With r2SCAN+rVV10, we obtain for C14H10ClNO2 [P-1] an effective electron mass along a direction 18° from [010] of 4.2 mₑ, an electron effective mass at 12° from [1−11] of 6.7 mₑ and a CB effective mass m<sub>e</sub>* at 12° from the a* direction of 18 mₑ.